| Compound | Space group | Method | Mean atomic volume [A^3/atom] |
|---|---|---|---|
| Ta-Pt compound Ta$_{3}$Pt | Pm-3n, no. 223 | r²SCAN | 17.2 |
| Li-Y-Pt-Pb compound LiYPtPb | F-43m, no. 216 | LDA | 18.6 |